Simulation summary

r2SCAN+rVV10 run on Ba6RhO2 (P-1) finished: number of electrons in occupied 5p states per Ba atom = 5.9, Ba 5p-band center vs. EF (occupied states) = -13.96 eV, number of electrons in occupied 4d states per Rh atom = 9.1, Rh 4d-band center vs. EF (occupied states) = -1.77 eV, number of electrons in occupied 2p states per O atom = 5.3, O 2p-band center vs. EF (occupied states) = -3.54 eV
r2SCAN+rVV10 run on Hg2OsCl8 (C2/m) finished: number of electrons in occupied 5d states per Hg atom = 9.9, occupied Hg 5d band center relative to the valence band maximum = -5.91 eV, number of electrons in occupied 5d states per Os atom = 6.0, occupied Os 5d band center relative to the valence band maximum = -2.94 eV, number of electrons in occupied 3p states per Cl atom = 5.4, occupied Cl 3p band center relative to the valence band maximum = -2.59 eV
r2SCAN meta-GGA run on Pd2AuGa (P4/mmm) finished: number of electrons in occupied 4d states per Pd atom = 9.3, Pd 4d-band center vs. EF (occupied states) = -3.24 eV, number of electrons in occupied 5d states per Au atom = 9.8, Au 5d-band center vs. EF (occupied states) = -4.07 eV, number of electrons in occupied 4s states per Ga atom = 1.0, Ga 4s-band center vs. EF (occupied states) = -7.75 eV
r2SCAN meta-GGA run on SrCuGa (P-62m) finished: number of electrons in occupied 3d states per Cu atom = 9.8, Cu 3d-band center vs. EF (occupied states) = -3.00 eV, number of electrons in occupied 4s states per Ga atom = 1.4, Ga 4s-band center vs. EF (occupied states) = -5.74 eV, number of electrons in occupied 4p states per Ga atom = 2.7, Ga 4p-band center vs. EF (occupied states) = -2.11 eV
r2SCAN+U+rVV10 run on K3Ti2Br9 (P21) finished: number of electrons in occupied 3p states per K atom = 6.0, occupied K 3p band center relative to the valence band maximum = -13.21 eV, number of electrons in occupied 3d states per Ti atom = 2.5, occupied Ti 3d band center relative to the valence band maximum = -2.21 eV, number of electrons in occupied 4p states per Br atom = 5.5, occupied Br 4p band center relative to the valence band maximum = -2.52 eV
r2SCAN+rVV10 run on K2Au2SnS4 (P-1) finished: number of electrons in occupied 5p states per Sn atom = 2.0, number of electrons in occupied 3p states per S atom = 4.8, occupied S 3p band center relative to the valence band maximum = -2.38 eV
r2SCAN+rVV10 run on C7H4O2ClF (P-1) finished: number of electrons in occupied 3p states per Cl atom = 5.0, occupied Cl 3p band center relative to the valence band maximum = -2.61 eV, number of electrons in occupied 2p states per F atom = 5.3, occupied F 2p band center relative to the valence band maximum = -5.64 eV
r2SCAN meta-GGA run on Ba2Au7Ge (P-4m2) finished: number of electrons in occupied 4p states per Ge atom = 3.2, Ge 4p-band center vs. EF (occupied states) = -2.82 eV
r2SCAN meta-GGA run on hexagonal perovskite Ba3ZnIr2O9 finished: number of electrons in occupied 2p states per O atom = 5.1, occupied O 2p band center relative to the valence band maximum = -3.57 eV
r2SCAN+rVV10 run on C6H15ClN2O (P2_1) finished: number of electrons in occupied 2p states per C atom = 2.8, occupied C 2p band center relative to the valence band maximum = -4.24 eV, number of electrons in occupied 1s states per H atom = 0.6, occupied H 1s band center relative to the valence band maximum = -4.98 eV, number of electrons in occupied 2p states per O atom = 4.7, occupied O 2p band center relative to the valence band maximum = -2.85 eV
r2SCAN meta-GGA run on CaFe4Ge6 (I-42m) finished: number of electrons in occupied 3d states per Fe atom = 7.0, Fe 3d-band center vs. EF (occupied states) = -2.30 eV, number of electrons in occupied 4s states per Ge atom = 1.5, Ge 4s-band center vs. EF (occupied states) = -8.75 eV, number of electrons in occupied 4p states per Ge atom = 2.8, Ge 4p-band center vs. EF (occupied states) = -3.53 eV
r2SCAN meta-GGA run on tetragonal Ba2YCu3O6 finished: number of electrons in occupied 5p states per Ba atom = 5.9, occupied Ba 5p band center relative to the valence band maximum = -11.85 eV, number of electrons in occupied 4d states per Y atom = 1.2, occupied Y 4d band center relative to the valence band maximum = -4.14 eV, number of electrons in occupied 3d states per Cu atom = 9.3, occupied Cu 3d band center relative to the valence band maximum = -2.56 eV